{"formula": "GdVB4", "sg": "Pbam", "xc": "PBEsol, harmonic", "PBEsol frequency of the lowest zone-center optical mode (imaginary given as negative) [cm⁻¹]": 121, "PBEsol maximum zone-center phonon frequency without the nonanalytic term [cm⁻¹]": 874, "lowest cell-doubling zone-boundary phonon frequency from PBEsol (imaginary frequencies given as negative) [cm⁻¹]": 75, "GGA-PBEsol frequency of the leading phonon instability (negative, 0 if absent) [cm⁻¹]": 0, "maximum lattice vibrational frequency at the PBEsol level [cm⁻¹]": 883, "average phonon frequency (PBEsol) [cm⁻¹]": 478}